At the Boltzmann equation in the hybrid HSE06 level, Mg3NiO4 (Pm-3m) (remark: without scattering by spins) shows an anisotropy factor κ_lat(max)/κ_lat(min) at room temperature from the BTE with the HSE06 hybrid functional of 1.00 and a mean phonon thermal conductivity at room temperature from Boltzmann transport with the HSE06 hybrid functional of 37.68 W m-1 K-1. According to r²SCAN, ZrNbCr (#74) has an enthalpy of formation of 0.1 eV atom⁻¹.